DFT-HSE06 run on ZrPd6Ga (Cmmm), Cmmm ordered phase (remark: doubtful: it includes the strain energy of another functional's geometry) finished: energy difference ΔE with respect to the P4/mmm ordered configuration = 30.16 meV/atom